Simulation summary

formula & space group & method & result \\
\hline
Ti4GeC2Se & P-6m2 & r²SCAN & formation energy -1.03 eV per atom \\
orthorhombic LaIrSb$_{2}$ (lanthanum iridium antimonide) & Cmmm & r²SCAN+rVV10 & permittivity at 633 nm (ε1) 9.9; permittivity at 633 nm (ε2) 21 \\